Within PBEsol+DMFT, HfZrFe4 in P-3m1 is found to have an electronic heat capacity coefficient γ of 70.38 mJ/(mol K²). tetragonal FeCo₂Al₃ intermetallic in P4/mmm, tetragonal was studied in PBEsol+DMFT, where its electronic heat capacity coefficient γ equals 13.608 mJ/(mol K²). monoclinic PtTeSe in P2₁/m, monoclinic was studied in r2SCAN+rVV10, where its energy above hull equals 19 meV/atom, its cohesive energy equals 4.19 eV/atom, its states at Fermi level equals 0.32 per eV per atom, its unenhanced Sommerfeld coefficient equals 2.25 mJ/(mol K²), its density equals 9.68 g/cm³ and its formation energy with spin-orbit coupling equals -0.398 eV/atom. tetragonal lanthanum nickel copper silicide La₂NiCu₃Si₄ in P4̄m2, tetragonal was studied in r2SCAN, where its energy above hull equals 6 meV/atom, its cohesive energy equals 4.94 eV/atom, its states at Fermi level equals 0.37 per eV per atom, its unenhanced Sommerfeld coefficient equals 8.7 mJ/(mol K²) and its density equals 6.31 g/cm³. cubic manganese rhodium boride Mn₂Rh₆B in Fm3̄m, cubic was studied in r2SCAN, where its energy above hull equals 13 meV/atom, its cohesive energy equals 5.35 eV/atom, its states at Fermi level equals 0.72 per eV per atom, its unenhanced Sommerfeld coefficient equals 15.21 mJ/(mol K²) and its density equals 10.18 g/cm³. NbMo2Te4Se2 in R3m was studied in r2SCAN+rVV10, where its energy above hull equals 3 meV/atom, its cohesive energy equals 4.34 eV/atom, its states at Fermi level equals 0.26 per eV per atom, its unenhanced Sommerfeld coefficient equals 5.49 mJ/(mol K²), its density equals 7.19 g/cm³ and its formation energy with spin-orbit coupling equals -0.535 eV/atom. Within PBEsol+DMFT, hexagonal CoAl₃ intermetallic in P6₃/mmc, hexagonal is found to have an electronic heat capacity coefficient γ of 1.892 mJ/(mol K²). Within r2SCAN, orthorhombic Ca₂Rh₂ZnAl intermetallic in Ibam, orthorhombic is found to have an energy above hull of 86 meV/atom, a cohesive energy of 3.93 eV/atom, a states at Fermi level of 0.43 per eV per atom, an unenhanced Sommerfeld coefficient of 6.12 mJ/(mol K²) and a density of 5.23 g/cm³.